DFT results

r²SCAN+U shifted to the HSE06 gap gives LiZnCrF6 [No. 163] a static refractive index n(0) of 1.54, a high-frequency dielectric constant of 2.36, an index of refraction n for 589 nm light of 1.55, a long-wavelength refractive-index anisotropy of 0.016, a 589 nm birefringence of 0.017 and an Abbe number of 69.
EAM (force field) gives Zr6WPt [No. 139] (pressure: 1.5 GPa) (remark: doubtful: it relaxed to a cell whose proportions differ from the given one's by over 8%) a lowest optical phonon frequency at Γ (imaginary shown as negative) of 38.80 cm^-1.
DFT (r2SCAN) gives the (101) Hf4CuP surface [No. 124] (terminated by 2 Hf over CuP) a mean of the two principal surface stresses (tension positive) of 2.3 N/m.
DFT (r2SCAN) gives Gd3Mg2AlSi2O12 [No. 142] a mean atomic volume of 11.4 Å³/atom.
DFT (r2SCAN) gives ordered Hg0.5Cd0.5S2C2N2 [No. 82] an energy above the hull (EAH) of 306 meV/atom, an energy of cohesion of 4.35 eV atom⁻¹, a D_calc of 3.16 g/cm3 and a formation enthalpy with spin-orbit coupling of 0.151 eV atom⁻¹. As measured, it has a density of 3.3 g/cm³ (single crystal, measured density).
DFT (r2SCAN) gives Ti3Si [No. 86] a spectral width of the hyperbolic region of 0.00 eV, a CIELAB chroma C*ab of 3, a L* of 77, a redness (a*) of -1, a colour coordinate b* of 3.4 and a lowest plasma energy ħω_p over all polarisations of 0.78 eV.
PBEsol+DMFT predicts that Li_Cu in SrCu2O3 [No. 65] (1 of 12 replaced) has a largest long-lived d-shell local moment in the paramagnetic state of 0.704 μ_B and a largest instantaneous d-shell magnetic moment of 0.915 μ_B.
PBE+D3 predicts that Ba8Sn4S15 [Pca21] has a ΔEf of -1.56 eV atom⁻¹.